With r2SCAN+rVV10, we obtain for C<sub>16</sub>H<sub>26</sub>B<sub>2</sub>N<sub>2</sub>O<sub>8</sub> (P1, No. 1) a conduction-band effective mass of 27.00 m_0.
Calculations on AgHgPS2O2 (C2) with r2SCAN meta-GGA yield a conduction-band effective mass of 0.35 m_0.